First-principles data

At the r²SCAN+rVV10 level, C9H7CrNO3 in P-1 shows an energy spacing of the two uppermost valence bands of 0.04 eV. At the r²SCAN+rVV10 with HSE06 band edges level, hexagonal Zr3Al3C5(0001) deposited on tetragonal SrHCl(001), lattice match 2 (remark: this method failed a lab check: a barrier's change between two metals on one substrate) shows an E_c − E_F at the interface of 0.925 eV and an E_F − E_v at the interface of 4.12 eV. According to r²SCAN+U+rVV10, Tl6MnCl8 in Fm-3m has a Tl 6s PDOS per atom integrated over occupied states of 1.9, a thallium 6s band centre (filled states only, valence band top at zero) of -3.50 eV, a Tl 6p PDOS per atom integrated over occupied states of 0.8, a Mn 3d PDOS per atom integrated over occupied states of 5.2, a manganese 3d band centre (filled states only, valence band top at zero) of -2.96 eV and a Cl 3p PDOS per atom integrated over occupied states of 5.5. According to MACE-MPA-0 (machine-learned potential), tetragonal Nb2MoNi in P4/mmm has a bulk modulus B_0 of 187 GPa. At the r²SCAN+rVV10 with HSE06 band edges level, a rhombohedral MoS2(0001)/monoclinic Ag2SiS3(10-1) junction shows a hole barrier from MoS2 into Ag2SiS3 of 0.32 eV and an electron barrier from Ag2SiS3 into MoS2 of -0.78 eV. According to DFT-r2SCAN, a N-on-O substitution complexed with a N-on-O substitution (NO–NO) in rutile germanium dioxide in P42/mnm has a metastable (2+/+) thermodynamic transition level above the valence band edge of 0.62 eV and a metastable (+/0) thermodynamic transition level above the valence band edge of 0.13 eV. At the DFT-PBEsol level, the (010) surface of Sc3Co2Ge3 in Cmcm (no spin) shows a workfunction of 3.4 eV. According to r²SCAN+rVV10, rhombohedral Tl3In3SnBr8 in R-3m has a mean net atomic charge of Tl from Bader analysis of 0.67 e, a mean net atomic charge of In from Bader analysis of 0.73 e, a mean net atomic charge of Sn from Bader analysis of 1.19 e and a mean net atomic charge of Br from Bader analysis of -0.67 e. At the DFT-r2SCAN level, AlGaAs2(110) contacted by NiBi2 shows an areal energy density of the interface of 0.67 J/m2. According to r²SCAN+rVV10, tetragonal SrCa2BiN in P4/mmm has a bulk modulus B_0 of 57 GPa. At the HSE06@PBE level, trigonal B2PAs in P3m1 ((0001)-plane biaxial strain: -2.4%) shows a calculated band-gap energy of 1.3 eV. According to r²SCAN+rVV10, monoclinic C8H20AuF6N4P in C2/m has an energy spacing of the two uppermost valence bands of 0.25 eV. According to DFT-r2SCAN, scheelite-type silver pertechnetate(213) (O-terminated, with O, AgO2 and Tc beneath, from the bulk band edges) has a surface EA of 5.6 eV. According to r²SCAN+U, trigonal LaMo(PO4)2 in P-3m1 has a highest spin moment in any atom-centred sphere of 1.76 μB. According to r²SCAN+U, cubic GaVF3 in Pm-3m (remark: has imaginary modes) has a softest phonon mode frequency (negative if unstable) of -82 cm⁻¹, a phonon cutoff frequency of 540 cm⁻¹ and a highest zone-centre LO frequency of 538 cm⁻¹. At the DFT-r2SCAN level, orthorhombic MnNiGe in Pnma shows a formation enthalpy of -0.3 eV/atom. According to r²SCAN+U, La4Cu4O9 in Pmm2 has a largest site-resolved magnetic moment of 0.63 μB, a spontaneous magnetization of 0.00 T and a ferromagnetic stabilization energy relative to the lowest competing magnetic order of -34 meV per magnetic atom. At the r²SCAN+rVV10 with HSE06 band edges level, a rhombohedral B6O(0001)/cubic InSb(111)A junction shows a hole barrier from B6O into InSb of -2.18 eV and an electron barrier from InSb into B6O of 0.532 eV. According to vdW-DF2, AuCuZn2 in Pmmn has an electronic density of states near the Fermi level (within about 0.4 eV) of 0.316 states/eV per atom. At the DFT-r2SCAN level, rhombohedral La2MgIrO6 in R-3 shows a ρ × λ (worst axis) of 202 ×10⁻¹⁶ Ω m² and a transport spin polarization of -100 %. According to DD-RSH-CAM+SOC, monoclinic ZrSe2Br2 in C2/m ((001)-plane biaxial strain: -3.6%) has a calculated min. direct gap of 2.535 eV. According to DFT-r2SCAN, tetragonal KTlMgF4 in I4mm has a calculated E_g^dir of 4.45 eV and a calculated electronic band gap E_g with SOC included of 4.18 eV. According to r²SCAN+rVV10 with HSE06 band edges, an O-on-Se substitution (OSe) in monoclinic GeAsSe in C2/m (under the most favorable growth conditions for the defect) has a defect formation energy E^f for a mid-gap Fermi level of 0.90 eV. At the r²SCAN+rVV10 level, a cubic TiRe(110)/orthorhombic Pd3S(001) stack shows a work of separation W_sep of 4.15 J/m2, a d_min (film–substrate) of 2.27 Å and a contact potential difference Φ(TiRe) − Φ(Pd3S) of -0.60 eV. According to DFT-r2SCAN, orthorhombic SrLaO2Br in Cmcm has a calculated E_g^dir of 3.74 eV. At the DFT-r2SCAN level, pseudo-scheelite cesium perrhenate shows a mean Cs Bader volume of 35.4 Å³, a mean Re Bader volume of 12.1 Å³ and a mean O Bader volume of 19.0 Å³. At the DFT-HSE06 level, a Ba-on-Hf substitution complexed with Li at an interstitial site (Ba_{Hf}–Li_{i}) in monoclinic hafnium oxide (remark: the host may rearrange around Ba_Hf–Li_i(+1)) shows a total magnetic moment in charge state +1 of 0 μB. According to DFT-r2SCAN, rhombohedral Sr3CdIrO6 in R-3c (temperature: 300 K) has a median mean free path of heat-carrying phonons of 24 nm, a median phonon group velocity (heat-carrying modes) of 2.5 km/s and a thermal-conductivity-weighted median phonon lifetime of 8.1 ps. According to r²SCAN shifted to the HSE06 gap, rhombohedral Rb3Tl3SnO8 in R-3m has a calculated blueshift of the absorption onset from the bandgap of 0.71 eV, a photon energy hν at the 10 per micron onset of direct absorption of 3.62 eV, a 589 nm absorption coefficient due to k-conserving transitions of 0.00 per μm and an ideal PCE at 0.5 μm absorber thickness (direct transitions only) of 5.4 %. According to DFT-r2SCAN, monoclinic PbTi2O6 in C2/m (remark: no self-trapped carrier was found) has an electron self-trapping energy of 0.00 eV. At the r²SCAN+rVV10 level, triclinic C22H28Ag2N4O10S2 in P-1 shows a G of 7.6 GPa, an elastic modulus (E) of 20.6 GPa, a Poisson coefficient of 0.35, a ρ of 2.00 g/cc, a bulk modulus of elasticity of 15.2 GPa and a universal elastic anisotropy index of 34. At the DFT-PBEsol level, a H-on-O substitution (H_{O}) in corundum-type vanadium sesquioxide (1/24 substitution) (remark: doubtful: the cell isn't fully relaxed) shows an electronic density of states near the Fermi level (within about 0.4 eV) of 0.549 states/eV per atom, a spin polarisation in the vicinity of the Fermi level of 14.73 %, a net spin magnetisation per cell of 16.13 μB and a maximum local spin moment of 0.923 μB.